Calculated properties

r²SCAN gives the (100) surface of In3Ga2As2Sb3 (I-4m2) (4.4 Å film) a surface energy of 0.42 J/m2.
GGA-PBEsol predicts that the (010) surface of Hf5Ga (Cmmm) (13.1 Å film) has a surface energy of 2.06 J/m2.
r²SCAN gives the (001) facet of monoclinic Ni4Au2Si7 (C2/m) (outermost layer half a layer of Si, subsurface Au) a surface energy of 1.62 J/m2.
r²SCAN predicts that the (001) facet of orthorhombic MnRhP (Pnma) (10.5 Å slab) has a surface energy of 1.48 J/m2.
r²SCAN gives the (010) surface of CsBeScSe3 (Cmcm) a surface energy of 0.26 J/m2.
r²SCAN predicts that the (101) facet of monoclinic Na2TiO3 (C2/c) has a surface energy of 0.57 J/m2.
r²SCAN gives the (10-11) surface of Cr4GaAlC2 (P-6m2) a surface energy of 1.98 J/m2.
r²SCAN gives the (100) surface of MnTaV2O8 (Cmmm) (ending in 2 O over MnTaV2O4) a surface energy of 0.58 J/m2.
MEAM (force field) predicts that the (0001) facet of hexagonal Fe3Al (P63/mmc) (10.3 Å slab) has a surface energy of 1.97 J/m2.
PET-OMat-S (machine-learned potential) gives the (10-10) facet of hexagonal Y6FeSn2 (P-62m) (13.9 Å slab) a surface energy of 0.92 J/m2.
r²SCAN gives the (113) surface of Pd5Ag3Au4 (P-4m2) a surface energy of 1.19 J/m2.
GGA-PBEsol gives the (11-20) surface of SrRuFeO6 (P312) (7.6 Å film) (remark: doubtful) a surface energy of 0.79 J/m2.
RPBE predicts that the (112) facet of monoclinic Cu5Sn2Te7 (C2) has a surface energy of 0.21 J/m2.
r²SCAN predicts that the (010) facet of monoclinic RuRh16Pt7 (Cm) has a surface energy of 2.50 J/m2.
r²SCAN gives the (11-20) surface of Pt3B (P6/mmm) a surface energy of 1.15 J/m2.
r²SCAN predicts that the (0001) facet of hexagonal CaHf3N4 (P63/mmc) has a surface energy of 1.60 J/m2.